{"compound": "Bi2NiMnO6", "space_group": "C2/c", "system": "at 600 K", "method": "r2SCAN+U", "ω at 50% κ_ph accumulation [cm^-1]": 43, "ω at 90% κ_ph accumulation [cm^-1]": 231}